Computed values

Compound  Symmetry  Theory  Result
Sr2H3F  Pmc21  r2SCAN  average QTAIM atomic volume of Sr 18.0 Å3; average QTAIM atomic volume of H 11.9 Å3; average QTAIM atomic volume of F 15.2 Å3
Mn3VO6  Cmc21  r2SCAN+U  average QTAIM atomic volume of Mn 9.9 Å3; average QTAIM atomic volume of V 7.2 Å3; average QTAIM atomic volume of O 13.2 Å3
Tl3YPu2Se6  C2/m  r2SCAN+rVV10  average QTAIM atomic volume of Tl 31.0 Å3; average QTAIM atomic volume of Y 15.4 Å3; average QTAIM atomic volume of Pu 21.6 Å3; average QTAIM atomic volume of Se 33.6 Å3
NbSe3  Cmcm  r2SCAN+rVV10  average QTAIM atomic volume of Nb 13.1 Å3; average QTAIM atomic volume of Se 24.4 Å3
Li$_{2}$CoSi$_{2}$O$_{6}$  Fdd2, orthorhombic  r2SCAN+U  average QTAIM atomic volume of Li 3.1 Å3; average QTAIM atomic volume of Co 11.1 Å3; average QTAIM atomic volume of Si 2.8 Å3; average QTAIM atomic volume of O 16.7 Å3
La$_{3}$O$_{2}$F$_{5}$  Pnma, orthorhombic  r2SCAN  average QTAIM atomic volume of La 18.1 Å3; average QTAIM atomic volume of O 14.0 Å3; average QTAIM atomic volume of F 14.4 Å3
Y$_{4}$N$_{3}$S  P6$_{3}$/mmc, hexagonal  r2SCAN  average QTAIM atomic volume of Y 13.7 Å3; average QTAIM atomic volume of N 16.7 Å3; average QTAIM atomic volume of S 24.9 Å3
Zr4AgZn5  P4/mmm  r2SCAN  average QTAIM atomic volume of Zr 16.9 Å3; average QTAIM atomic volume of Ag 18.8 Å3; average QTAIM atomic volume of Zn 18.3 Å3
Tl2CuVS4  Fddd  r2SCAN+rVV10  average QTAIM atomic volume of Tl 29.4 Å3; average QTAIM atomic volume of Cu 13.1 Å3; average QTAIM atomic volume of V 9.3 Å3; average QTAIM atomic volume of S 27.5 Å3
Sc$_{2}$AgIn  P4/mmm, tetragonal  r2SCAN  average QTAIM atomic volume of Sc 12.7 Å3; average QTAIM atomic volume of Ag 27.9 Å3; average QTAIM atomic volume of In 31.6 Å3
Rh$_{2}$AgB  R$\bar{3}$m, rhombohedral  r2SCAN  average QTAIM atomic volume of Rh 14.9 Å3; average QTAIM atomic volume of Ag 16.3 Å3; average QTAIM atomic volume of B 5.9 Å3
SrIrIn2Ga2  Pmma  r2SCAN  average QTAIM atomic volume of Sr 19.4 Å3; average QTAIM atomic volume of Ir 24.3 Å3; average QTAIM atomic volume of In 25.6 Å3; average QTAIM atomic volume of Ga 17.6 Å3
SrCu$_{9}$Si$_{2}$  I4$_{1}$/amd, tetragonal  r2SCAN  average QTAIM atomic volume of Sr 16.8 Å3; average QTAIM atomic volume of Cu 13.2 Å3; average QTAIM atomic volume of Si 14.1 Å3
ZnIn$_{2}$  Fm$\bar{3}$m, cubic  r2SCAN  average QTAIM atomic volume of Zn 18.5 Å3; average QTAIM atomic volume of In 25.8 Å3
Ba3V2Se3S4  P63  r2SCAN+rVV10  average QTAIM atomic volume of Ba 26.9 Å3; average QTAIM atomic volume of V 10.1 Å3; average QTAIM atomic volume of Se 36.5 Å3; average QTAIM atomic volume of S 28.9 Å3
CsScTe$_{3}$O$_{8}$  P$\bar{1}$, triclinic  r2SCAN  average QTAIM atomic volume of Cs 36.6 Å3; average QTAIM atomic volume of Sc 8.5 Å3; average QTAIM atomic volume of Te 19.2 Å3; average QTAIM atomic volume of O 16.4 Å3
ScZrRuZn  F-43m  r2SCAN  average QTAIM atomic volume of Sc 10.7 Å3; average QTAIM atomic volume of Zr 14.8 Å3; average QTAIM atomic volume of Ru 26.3 Å3; average QTAIM atomic volume of Zn 18.6 Å3
Mn$_{3}$Ni$_{12}$Cu  P4/mmm, tetragonal  r2SCAN  average QTAIM atomic volume of Mn 10.0 Å3; average QTAIM atomic volume of Ni 11.3 Å3; average QTAIM atomic volume of Cu 10.6 Å3
Zr$_{4}$Fe$_{2}$In$_{5}$  P2/m, monoclinic  r2SCAN  average QTAIM atomic volume of Zr 16.1 Å3; average QTAIM atomic volume of Fe 17.2 Å3; average QTAIM atomic volume of In 25.5 Å3
CePtIn$_{4}$  Cmcm, orthorhombic  r2SCAN  average QTAIM atomic volume of Ce 23.5 Å3; average QTAIM atomic volume of Pt 25.2 Å3; average QTAIM atomic volume of In 23.5 Å3
KV5Se8  Cm  r2SCAN  average QTAIM atomic volume of K 21.4 Å3; average QTAIM atomic volume of V 10.6 Å3; average QTAIM atomic volume of Se 28.1 Å3
Ca$_{3}$Pt$_{3}$CuAs$_{4}$  Pmmm, orthorhombic  r2SCAN  average QTAIM atomic volume of Ca 13.3 Å3; average QTAIM atomic volume of Pt 25.3 Å3; average QTAIM atomic volume of Cu 13.4 Å3; average QTAIM atomic volume of As 21.7 Å3
TaFeSi  Pnma, orthorhombic  r2SCAN  average QTAIM atomic volume of Ta 14.1 Å3; average QTAIM atomic volume of Fe 11.9 Å3; average QTAIM atomic volume of Si 15.0 Å3
lithium bisulfide  Ama2, orthorhombic  r2SCAN  average QTAIM atomic volume of Li 3.8 Å3; average QTAIM atomic volume of H 7.1 Å3; average QTAIM atomic volume of S 36.3 Å3